According to r2SCAN meta-GGA, VPd2Ni (space group P4/mmm, no. 123) has a lowest optical phonon at the zone centre (negative if imaginary) of 103.0 cm⁻¹.
At the r2SCAN meta-GGA level, Pd3Au4Bi (space group Immm) shows a permittivity at 633 nm (ε1) of -6.7 and a permittivity at 633 nm (ε2) of 15.
At the r²SCAN with HSE06 band edges level, H_i in alpha-calcium pentafluoroaluminate shows a zero phonon line (hole capture at charge -1) of 6.20 eV, a relaxation energy (hole capture at charge -1) of 3.73 eV, a mean phonon energy (hole capture at charge -1) of 48 meV, a lower bound on the Huang Rhys factor (hole capture at charge -1) of 78.1, a classical barrier to nonradiative capture (hole capture at charge -1) of 0.41 eV and an emission peak if radiative (hole capture at charge -1) of 2.47 eV.
At the PET-MAD-S 1.6 (machine-learned potential) level, Ga4NAs3 (space group Pmm2, no. 25) (using the Ga4NP3 cell parameters) (remark: without LO-TO splitting) shows a top optical phonon of 593 cm-1.
At the r2SCAN meta-GGA level, KEuPdO3 (space group C2/m) shows an energy above hull of 0.0 meV/atom, a cohesive energy of 4.55 eV/atom and a density of 6.28 g/cm³.
According to r2SCAN meta-GGA, Hf4Co2In5 (space group P2/m, no. 10) has an electrons per atom (filled shells, In 5p) of 2.2 and a band centre from the Fermi level (filled shells, In 5p) of -3.14 eV.
According to revTPSS, delafossite PdCoO2 (space group R-3m) (+2.4% shear strain between [11-20] and [0001]) has a density of states within about 0.2 eV of the Fermi level of 0.157 states/eV per atom and a mean Fermi velocity of 5.372 10⁵ m/s.
According to HSE06 hybrid DFT, Zn3Mn3O8 (space group C2/m, no. 12) has a computed least direct gap of 1.89 eV.
According to bond-order (force field), zinc telluride (space group P6_3mc, no. 186) (+1% isotropic strain within the (0001) plane) has an energy relative to the unstrained cell of 1.639 meV/atom and a mean in-plane stress, positive in tension of 0.937 GPa.
According to DFT (PBEsol), ZnHfO3 (space group R3c, no. 161) has a lowest optical phonon at the zone centre (negative if imaginary) of 78.74 cm⁻¹, a mean electronic relative permittivity of 4.831, a long-wavelength refractive index (mean over directions) of 2.198 and a birefringence (extraordinary less ordinary index) of -0.032.
According to r2SCAN meta-GGA, the (10-14) surface of PtAgB (space group R-3m) (ending in B over Pt) has a surface energy of 1.22 J/m2.
According to r2SCAN meta-GGA, ordered W0.5Mo0.5Ni3 (space group Pmm2, no. 25) has a field gradient Vzz (W) of 5.67 ×10²¹ V/m², a field gradient's asymmetry (W) of 0.77, a field gradient Vzz (Mo) of -2.26 ×10²¹ V/m², a field gradient's asymmetry (Mo) of 0.52, a quadrupole coupling size (Mo) of 1.20 MHz and a highest NQR line (Mo) of 0.344 MHz.